Simulation summary

Q: What does LDA give for HfNbPtS6 (#156)?
A: The volume of the conventional unit cell (9 atoms) is 169.6 Å³.

Task: estimate the r²SCAN result for CaCuTeI (#156).
Answer: unit cell volume (Z = 1) 120.0 Å³